r2SCAN run on monoclinic Nb3Ba4F20 [No. 9] finished: unit cell volume = 1761 Å³, number of formula units Z = 4
PET-OMat-S (machine-learned potential) run on Ag2CuSbS4 [I-42m] finished: unit cell volume (16 atoms) = 366.5 Å³
r2SCAN run on monoclinic GaIn3P3As [No. 8] finished: unit cell volume = 398.6 Å³, number of atoms in the cell = 16
r2SCAN+rVV10 run on Zn3SiAs2Te2 [C2] finished: unit cell volume (Z = 2) = 393.3 Å³